First-principles data

## orthorhombic Mg2NiIn2 in Ibam, orthorhombic
DFT-r2SCAN results
plasma frequency ω_p: 5.62 eV
v_F,rms: 7.31 ×10⁵ m/s
bulk resistivity × electron mean free path: 12.2 ×10⁻¹⁶ Ω m²
lowest free-carrier plasma energy: 4.77 eV
maximum plasma frequency: 6.46 eV
ρλ product along the best axis: 9.70 ×10⁻¹⁶ Ω m²

## tetragonal ZnGaSn2 in P4/mmm, tetragonal
DFT-r2SCAN results
plasma frequency ω_p: 10.35 eV
v_F,rms: 14.7 ×10⁵ m/s
bulk resistivity × electron mean free path: 7.07 ×10⁻¹⁶ Ω m²
lowest free-carrier plasma energy: 10.00 eV
maximum plasma frequency: 10.52 eV
ρλ product along the best axis: 6.84 ×10⁻¹⁶ Ω m²

## monoclinic TaNi4Ga in C2/m, monoclinic
DFT-r2SCAN results
plasma frequency ω_p: 3.32 eV
v_F,rms: 3.53 ×10⁵ m/s
bulk resistivity × electron mean free path: 17.0 ×10⁻¹⁶ Ω m²
lowest free-carrier plasma energy: 2.90 eV
maximum plasma frequency: 3.87 eV
ρλ product along the best axis: 12.1 ×10⁻¹⁶ Ω m²

## NiRh2Pt in I-4m2
DFT-r2SCAN results
plasma frequency ω_p: 5.40 eV
v_F,rms: 3.52 ×10⁵ m/s
bulk resistivity × electron mean free path: 7.06 ×10⁻¹⁶ Ω m²
lowest free-carrier plasma energy: 4.43 eV
maximum plasma frequency: 5.82 eV
ρλ product along the best axis: 6.39 ×10⁻¹⁶ Ω m²

## rhombohedral BiSb3 in R-3m, rhombohedral
r²SCAN+rVV10 results
plasma frequency ω_p: 1.68 eV
v_F,rms: 7.05 ×10⁵ m/s
bulk resistivity × electron mean free path: 129 ×10⁻¹⁶ Ω m²
lowest free-carrier plasma energy: 1.66 eV
maximum plasma frequency: 1.69 eV
ρλ product along the best axis: 122 ×10⁻¹⁶ Ω m²

## monoclinic Sr3Cu2Sn4 in C2/m, monoclinic
DFT-r2SCAN results
plasma frequency ω_p: 3.19 eV
v_F,rms: 4.88 ×10⁵ m/s
bulk resistivity × electron mean free path: 26.8 ×10⁻¹⁶ Ω m²
lowest free-carrier plasma energy: 1.92 eV
maximum plasma frequency: 3.67 eV
ρλ product along the best axis: 19.7 ×10⁻¹⁶ Ω m²

## tetragonal Ca2Ni3IrGa4 in P-4m2, tetragonal
DFT-r2SCAN results
plasma frequency ω_p: 4.19 eV
v_F,rms: 4.98 ×10⁵ m/s
bulk resistivity × electron mean free path: 14.8 ×10⁻¹⁶ Ω m²
lowest free-carrier plasma energy: 3.53 eV
maximum plasma frequency: 4.48 eV
ρλ product along the best axis: 12.8 ×10⁻¹⁶ Ω m²

## tetragonal LaIn2Sn in P4/mmm, tetragonal
DFT-r2SCAN results
plasma frequency ω_p: 6.43 eV
v_F,rms: 9.24 ×10⁵ m/s
bulk resistivity × electron mean free path: 12.0 ×10⁻¹⁶ Ω m²
lowest free-carrier plasma energy: 6.24 eV
maximum plasma frequency: 6.77 eV
ρλ product along the best axis: 11.1 ×10⁻¹⁶ Ω m²

## orthorhombic Ca6PtZn5 in Cmmm, orthorhombic
DFT-r2SCAN results
plasma frequency ω_p: 5.01 eV
v_F,rms: 6.01 ×10⁵ m/s
bulk resistivity × electron mean free path: 12.6 ×10⁻¹⁶ Ω m²
lowest free-carrier plasma energy: 4.67 eV
maximum plasma frequency: 5.22 eV
ρλ product along the best axis: 11.6 ×10⁻¹⁶ Ω m²

## CaGa4 in C2/m
DFT-r2SCAN results
plasma frequency ω_p: 3.19 eV
v_F,rms: 7.21 ×10⁵ m/s
bulk resistivity × electron mean free path: 38.6 ×10⁻¹⁶ Ω m²
lowest free-carrier plasma energy: 2.33 eV
maximum plasma frequency: 3.60 eV
ρλ product along the best axis: 32.0 ×10⁻¹⁶ Ω m²

## ZrCrB2 in Amm2
DFT-r2SCAN results
plasma frequency ω_p: 1.28 eV
v_F,rms: 2.83 ×10⁵ m/s
bulk resistivity × electron mean free path: 91.6 ×10⁻¹⁶ Ω m²
lowest free-carrier plasma energy: 0.96 eV
maximum plasma frequency: 1.70 eV
ρλ product along the best axis: 55.4 ×10⁻¹⁶ Ω m²

## monoclinic MgAu2In in Pm, monoclinic
DFT-r2SCAN results
plasma frequency ω_p: 7.44 eV
v_F,rms: 11.7 ×10⁵ m/s
bulk resistivity × electron mean free path: 10.9 ×10⁻¹⁶ Ω m²
lowest free-carrier plasma energy: 6.76 eV
maximum plasma frequency: 8.39 eV
ρλ product along the best axis: 8.97 ×10⁻¹⁶ Ω m²

## L12 HfAl3 in Pm-3m, cubic
DFT-r2SCAN results
plasma frequency ω_p: 7.38 eV
v_F,rms: 9.48 ×10⁵ m/s
bulk resistivity × electron mean free path: 9.00 ×10⁻¹⁶ Ω m²

## Sc3HfBi4 in Cmmm
r²SCAN+rVV10 results
plasma frequency ω_p: 3.52 eV
v_F,rms: 6.17 ×10⁵ m/s
bulk resistivity × electron mean free path: 24.9 ×10⁻¹⁶ Ω m²
lowest free-carrier plasma energy: 3.45 eV
maximum plasma frequency: 3.60 eV
ρλ product along the best axis: 23.9 ×10⁻¹⁶ Ω m²

## orthorhombic ScTi2Sb in Cmcm, orthorhombic
DFT-r2SCAN results
plasma frequency ω_p: 2.38 eV
v_F,rms: 2.20 ×10⁵ m/s
bulk resistivity × electron mean free path: 20.8 ×10⁻¹⁶ Ω m²
lowest free-carrier plasma energy: 2.10 eV
maximum plasma frequency: 2.64 eV
ρλ product along the best axis: 16.7 ×10⁻¹⁶ Ω m²

## orthorhombic V4Cr3Co in Pmmm, orthorhombic
DFT-r2SCAN results
plasma frequency ω_p: 4.29 eV
v_F,rms: 4.34 ×10⁵ m/s
bulk resistivity × electron mean free path: 12.8 ×10⁻¹⁶ Ω m²
lowest free-carrier plasma energy: 4.05 eV
maximum plasma frequency: 4.43 eV
ρλ product along the best axis: 11.8 ×10⁻¹⁶ Ω m²